First-principles data

r²SCAN run on Na2CaV4O12 (sodium calcium vanadium oxide) [P4/nbm], at 300 K finished: κL,a = 2.1 W/m·K, lattice thermal conductivity along the b axis = 2.1 W/m·K, phonon thermal conductivity parallel to c = 2.1 W/m·K
r²SCAN run on LaSc2Zn6 intermetallic [P6/mmm] finished: number of electrons in occupied 3d states per Zn atom = 9.9, EF-referenced center of mass of the occupied Zn 3d partial DOS = -7.34 eV
derived from HSE06 and from an estimate of the branch point (r²SCAN) run on ordered In0.75Ga0.25N [Pmn21] finished: shifted branch-point energy relative to the conduction band minimum = 0.64 eV
r²SCAN run on V5W2Cr intermetallic [I4/mmm] finished: (ρλ)_max (worst transport axis) = 6.18 ×10⁻¹⁶ Ω m²
r²SCAN run on ZnAlCrS4 (zinc aluminum chromium sulfide) [Imma] finished: largest on-site spin moment (sphere-integrated) = 2.75 Bohr magnetons, energy of the most stable non-altermagnetic spin configuration with respect to the most stable altermagnetic one = -25 meV per magnetic atom
HSE06+SOC run on barium zirconium borate (BaZr(BO3)2) [R-3c], holes finished: maximum PF/τ at 300 K = 8.0 ×10¹⁰ W/(m K² s), maximum PF/τ at 600 K = 18 ×10¹⁰ W/(m K² s), maximum PF/τ at 900 K = 26 ×10¹⁰ W/(m K² s)
r²SCAN run on NaRbSO4 [P21/m] finished: E_above_hull = 13 meV atom⁻¹, cohesive energy per atom = 4.30 eV per atom, crystal density = 3.24 g/cm^3
r²SCAN+U run on A-site-ordered perovskite Mn4Cu3EuO12 finished: Eu 5d partial density of states at the Fermi level per eV per Eu atom = 0.003, Eu 4f partial density of states at the Fermi level per eV per Eu atom = 3.98, Cu 3d partial density of states at the Fermi level per eV per Cu atom = 0.033, Mn 3d partial density of states at the Fermi level per eV per Mn atom = 0.33, O 2p partial density of states at the Fermi level per eV per O atom = 0.094
DD-RSH-CAM with spin-orbit coupling run on BeZnGe2N4 [I-4] finished: theoretical bandgap energy = 4.27 eV
r²SCAN+rVV10 run on P63/mmc Ta3AlC2 (0001) on R-3c AlF3 (0001) finished: shortest interatomic distance across the interface = 1.79 Å, interface dipole Δ = -1.94 eV
GGA-PBEsol run on LiLaAg2P2, (10-10) film, about 15 Å thick (on the ordered crystal's own axes), with Cu for the outermost Ag finished: avg. NN distance rNN = 2.510 Å, thickness between the outermost atoms = 14.97 Å, shortest interatomic distance between a substituted site and the remainder of the film = 2.176 Å
r²SCAN run on UPd5Al2 intermetallic [I4/mmm] (remark: the magnetic order is undecided) finished: maximum local magnetic moment = 2.31 Bohr magnetons, saturation magnetization = 0.23 T, magnitude of the spin polarisation of the Fermi-level density of states = 66 %, energy of the lowest non-ferromagnetic order relative to the ferromagnetic state = 0.0 meV per magnetic atom
r²SCAN run on Ir3Cu [R-3m] finished: zz component of the Cu electric-field-gradient tensor in its principal axis system = -1.76 ×10²¹ V/m², electric field gradient asymmetry η at the copper nucleus = 0.00, unsigned quadrupole coupling constant (QCC) of Cu = 9.38 MHz, Cu NQR frequency ν_NQR (highest line) = 4.69 MHz
r²SCAN+rVV10 with HSE06 band edges run on Pmc21 AlGaN2(010) [wurtzite (10-10)] on I4/mmm Ba4As2O(001) finished: VBO (film relative to the substrate) = -1.61 eV, CBO (film relative to the substrate) = 1.64 eV
r²SCAN run on Al2Ga2B3N7 [Imm2] finished: direction-averaged hole mass mh (harmonic mean) = 0.829 m_e
r²SCAN run on LaCu5Si3 (lanthanum copper silicide) [Cmcm] finished: E_f = -0.35 eV per atom
r²SCAN run on MnAlCr4S8 (manganese aluminum chromium sulfide) [F-43m] finished: shear modulus G = 39.5 GPa, E = 103 GPa, Poisson's ratio = 0.30, crystal density = 3.58 g/cm^3, K = 87.8 GPa, universal anisotropy index A^U = 0.23
GGA-PBEsol run on In2Al2As3P [R3m] finished: atomic volume = 24.7 Å^3/atom
PBE0 run on ferroelectric orthorhombic hafnia, Hf-site In finished: ε(1-/0) − Ev = 0.99 eV
r²SCAN+rVV10 run on Sc3AuO (scandium gold oxide) [I4/mcm], (211) surface plane finished: workfunction = 3.72 eV
HSE06+SOC run on indium niobate (InNbO4) [P2/c], holes finished: thermopower at 900 K for a doping level of 1e+18 cm⁻³ = 861 μV/K, thermopower at 900 K for a doping level of 1e+19 cm⁻³ = 663 μV/K, thermopower at 900 K for a doping level of 1e+20 cm⁻³ = 465 μV/K, thermopower at 900 K for a doping level of 1e+21 cm⁻³ = 270 μV/K
r²SCAN with HSE06 band edges run on calcium indate (CaIn2O4) [Fd-3m], O-site N, in the growth that favours it most finished: E_form (EF at midgap) = 3.13 eV
HSE run on antiperovskite Li3SeH finished: theoretical bandgap energy = 4.51 eV
MACE-MPA-0+D3(BJ) (machine-learned potential) run on ordered Cd0.75Zn0.25S0.75Se0.25 [Amm2] (remark: without LO-TO splitting) finished: highest Γ-point phonon frequency = 297 cm⁻¹